Computed values

Crystal  Symmetry  Method  Strongest infrared line [cm-1]  Strongest infrared line's intensity [km/mol]  Total infrared intensity [km/mol]  Highest polar longitudinal frequency [cm-1]
WOF3  P212121  r2SCAN+U and HSE06  746  634  2876  927
O3-type NaCrS2  R-3m  r2SCAN and HSE06  296  957  1249  369
KCa(NH2)3  P21/c  DFT (r2SCAN)  246  484  2475  3481
layered perovskite LiLaTiO4  -  DFT (r2SCAN)  299  2578  8607  886
tetragonal Hg2SnSiP4  I-4  DFT (r2SCAN)  449  1160  3303  463
Ag3Ga3SiSe8  P-4  r2SCAN+rVV10 and r2SCAN  431  644  2939  439
orthorhombic InCrSe3  Pnma  r2SCAN+rVV10 and PBEsol+U  240  265  726  280
rhombohedral Sr3MgPdO6  R-3c  DFT (r2SCAN)  573  1652  6370  650
triclinic Lu4Zr3O12  P-1  DFT (r2SCAN)  357  2475  18933  713
triclinic MnC4H4O4·4H2O  P-1  r2SCAN+U+rVV10 and HSE06  3427  4172  20216  3523
orthorhombic BaLa2Cr2TiO9  Cmmm  r2SCAN+U and HSE06  337  2727  19532  756
monoclinic Gd2Ge2O7  C2/m  r2SCAN and HSE06  714  1708  8224  989